DFT results

Formula; Space group; Case; Functional; Result
monoclinic Al9Si2O16(BO3); Cm; -; r²SCAN; "optical permittivity ε_opt 2.68; lattice contribution to the static dielectric constant 4.01; refractive index n 1.64; double refraction 0.025; reflectance R (hν < Eg) 0.058; optical polarizability 28.0 Å³ per formula unit"
monoclinic Zr2Au6Zn; C2/m; -; r²SCAN; "mean atoms-in-molecules (AIM) charge on Zr 1.84 e; mean atoms-in-molecules (AIM) charge on Au -0.71 e; mean atoms-in-molecules (AIM) charge on Zn 0.59 e"
monoclinic RbLiWS4; P21/m; -; r2SCAN+rVV10; energy offset between the first and second valence bands 0.30 eV
Li2Sn(OH)6·2H2O; P21/c; -; r²SCAN; energy offset between the first and second valence bands 0.00 eV
monoclinic Sn5(BF4)F9; P21/c; indium incorporated on the tin sublattice, crystallographic site 4e, x/a = 0.38, y/b = 0.16, z/c = 1.0; r2SCAN+rVV10 with HSE06 band edges; luminescence band width at room temperature for capture of an electron by the defect with charge 0 0.76 eV
tetragonal YPd4Zn8; I4/mmm; -; r²SCAN; density of electronic states at εF 0.44 per eV per atom
trigonal LuMg2MnH8; P-3m1; -; r²SCAN; energy offset between the first and second valence bands 0.00 eV
chalcopyrite TlCuSe2; -; single point on the r2SCAN geometry; HSE; calculated bandgap 0.0 eV